Calculated properties

When AgScInAl in No. 47 (-0.75% [010] uniaxial strain) is calculated with r2SCAN meta-GGA, the mean atomic volume is 19.3 Å^3/atom.